Computed values

As3 F1 O12 Sr5 in P6₃/m, hexagonal by r2SCAN => u_rms of Sr along c at 298 K 0.083 Å, Sr RMS displacement ⊥ c at 298 K 0.097 Å, u_rms of As along c at 298 K 0.078 Å, As RMS displacement ⊥ c at 298 K 0.076 Å, u_rms of O along c at 298 K 0.116 Å, O RMS displacement ⊥ c at 298 K 0.123 Å